In5NAs2Sb2 in Cm, #8 by PBEsol => conventional cell volume 558.0 Å³, number of atoms in the cell 20
Hf4CuZnGa2 in R-3m, #166 by PBEsol => conventional cell volume (hexagonal axes, Z = 3) 414.0 Å³
Sc3HfCd4 in P4/mmm by optPBE-vdW => conventional cell volume 175.3 Å³, number of formula units Z 1
SmCoCu4Sn in Pnma, #62 by PBE => conventional cell volume 438.8 Å³, number of formula units Z 4, volume per atom 15.67 Å³
CsKSr2STe2 in Cm by HSE06 => conventional cell volume (Z = 2) 571.3 Å³
HfF2I2 in Cmmm, #65 by vdW-DF-C09 => conventional cell volume 306.5 Å³, number of formula units Z 2, volume per atom 30.65 Å³
Fe3Ni3Pt2 in Fmmm, #69 by r2SCAN => conventional cell volume 398.4 Å³, number of formula units Z 4, volume per atom 12.45 Å³
ZrHf3Al2C2 in P3m1, #156 by r2SCAN+rVV10 => conventional cell volume (8 atoms) 133.0 Å³
FeSn2 in Fmmm, #69 by PBE => conventional cell volume 459.0 Å³, number of formula units Z 8
SnTiSe3Te in P21/m, #11 by rev-vdW-DF2 => conventional cell volume 307.2 Å³, number of atoms in the cell 12, volume per atom 25.60 Å³
MnCoNiIn in F-43m, #216 by r2SCAN => conventional cell volume (Z = 4) 217.0 Å³
Ag2SnSTe2 in P3m1 by r2SCAN => conventional cell volume 146.1 Å³, number of formula units Z 1
Y2Zn2Te in P-6m2, #187 by PBEsol => conventional cell volume 117.3 Å³, number of formula units Z 1, volume per atom 23.46 Å³
LiBPbO4 in I-4 by SevenNet-0 (machine-learned potential) => conventional cell volume 171.6 Å³, number of formula units Z 2
CsLuS2 in R-3m, #166 by PBEsol => conventional cell volume (hexagonal axes, Z = 3) 321.7 Å³, volume per atom 26.81 Å³
Co4Al3Fe in Im-3m by PET-OMat-S (machine-learned potential) => conventional cell volume 184.8 Å³, number of atoms in the cell 16, volume per atom 11.55 Å³